{"compound": "In2NSb", "space_group": "R3m", "method": "DFT-PBEsol", "unit cell volume (hexagonal axes) [Å³]": 280.6, "number of formula units Z": 3, "volume per atom [Å³]": 23.39}
{"compound": "RbBiS2", "space_group": "R3m", "method": "PET-OMat-S (machine-learned potential)", "cell volume (hexagonal axes, Z = 3) [Å³]": 354.6, "volume per atom [Å³]": 29.55}
{"compound": "Al4Cu2NiRh", "space_group": "Imm2, #44", "method": "DFT (r2SCAN)", "conventional cell volume (32 atoms) [Å³]": 406.7}
{"compound": "AlGa3N4", "space_group": "I-42m, #121", "method": "DFT (r2SCAN)", "cell volume V [Å³]": 178.7, "number of formula units Z": 2, "volume per atom [Å³]": 11.17}